Computed values

Crystal & Space group & Functional & Energy above the convex hull [meV per atom] & Cohesion energy [eV per atom] & Density [g/cm3] \\
\hline
C10H12O4N2 & P-1 & r2SCAN+rVV10 & 154 & 4.89 & 1.57 \\